{"formula": "rhombohedral ZrMgO₃", "sg": "R3̄", "case": "temperature: 300", "xc": "r2SCAN", "κ_lat along the highest-conductivity axis (T = 300 K, r²SCAN) [W m⁻¹ K⁻¹]": 9.26, "average lattice thermal conductivity κ_L at 300 K without isotope scattering (Boltzmann transport equation, r2SCAN) [W m⁻¹ K⁻¹]": 9.07, "fractional four-phonon contribution to the inverse lifetime of heat-carrying phonons at 300 K from Boltzmann transport theory at the r2SCAN level [%]": 4.5, "phonon mean free path at which the normalized cumulative κ_L reaches 0.5 (BTE with r2SCAN, T = 300 K) [nm]": 60.9, "aa component of the lattice thermal conductivity tensor at 300 K (BTE with r2SCAN force constants) [W m⁻¹ K⁻¹]": 8.77, "κ_lat,b (300 K, BTE, r2SCAN) [W m⁻¹ K⁻¹]": 8.77}